V3Au2(101) (I4/mmm, no. 139) (top layer V, then V) was studied in DFT (r2SCAN), where its work function equals 3.7 eV.
An ultrathin sheet of Lu2CAt2 (P-3m1, no. 164) (3-layer) was studied in rVV10, where its work function equals 4.4 eV.
Within hybrid DFT (HSE06), La5YAg4(110) (P4/mmm, no. 123) (film thickness 5.3 Å) is found to have a work function of 2.8 eV.
ThHfN2(10-17) (R-3m, no. 166) was studied in DFT (r2SCAN), where its work function equals 2.4 eV.
β-Ta2N(11-21) (top layer a half layer of N, then 3 Ta) was studied in DFT (r2SCAN), where its work function equals 4.2 eV.
Ba2Ir2Ga2B(20-1) (C2/m, no. 12) (top layer Ga, then Ir) was studied in DFT (r2SCAN), where its work function equals 3.7 eV.
Within DFT (r2SCAN), Ti6N(0001) (P-31c, no. 163) is found to have a work function of 4.5 eV.
Li2Mg2Mo3O8(010) (Cm, no. 8) was studied in DFT (PBEsol), where its work function equals 3.7 eV.
NdIrSi(111) (P2_13, no. 198) (top layer 3 Nd, then 3 Ir) was studied in DFT (r2SCAN), where its work function equals 2.7 eV.
Within DFT (r2SCAN), Th3Si2(310) (P4/mbm, no. 127) is found to have a work function of 3.3 eV.
The (010) surface of NbP2 (C2/m) (6.5 Å film) was studied in DFT (r2SCAN) (remark: doubtful), where its work function equals 4.6 eV.
Within DFT (r2SCAN), La2Mg4PtAg(001) (Amm2, no. 38) (top layer a half layer of La, then 2 Mg and Ag) is found to have a work function of 3.0 eV.